r²SCAN gives Ca1 Na4 Se6 Si2 [No. 5] an incompressibility of 28 GPa.

rev-vdW-DF2 predicts that Mo4 S3 [No. 166] (remark: without LO-TO splitting) has a highest optical phonon frequency at Γ of 364 1/cm.